Calculated properties

r2SCAN with HSE06 band edges predicts that substitutional oxygen on the arsenic site in ZnAlAsS (R3m, No. 160) (Δμ at the growth limit of lowest defect ΔH_f) (remark: further charges may be stable) has a ΔE_f(q = +1) with the Fermi energy at the VBM of 0.91 eV and a ΔE_f(q = -1) with the Fermi energy at the VBM of 4.16 eV. DFT-LDA gives 6R-tantalum disulfide a N(E) within ~0.2 eV of E_F of 0.576 states/eV per atom. r2SCAN meta-GGA gives K2SrTh2Mo6O24 (P-1) a K 3p electron count per atom (filled states) of 6.0, a mean energy of the filled potassium 3p states measured from the valence band edge of -11.33 eV, a Th 6d electron count per atom (filled states) of 1.3, a mean energy of the filled thorium 6d states measured from the valence band edge of -3.39 eV, a Th 5f electron count per atom (filled states) of 0.6 and a mean energy of the filled thorium 5f states measured from the valence band edge of -2.16 eV. r2SCAN+rVV10 shifted to the HSE06 gap gives ordered EuI1.5Br0.5 (P3m1, No. 156) a real part of the refractive index at 589 nm with the electric field perpendicular to c of 1.98 and a refractive index along the c axis at 589 nm of 1.88.